First-principles data

- monoclinic Cs2VSe3 [C2/m]: DFT-r2SCAN modulus of rigidity (G) 7 GPa, tensile modulus 18 GPa